Calculated properties

formula & functional & shortest distance across [Å] & interface dipole [eV] \\
\hline
WSi$_2$ (001)/Ba$_2$Bi$_2$O$_5$ (011) junction & r²SCAN+rVV10 & 1.64 & 2.24 \\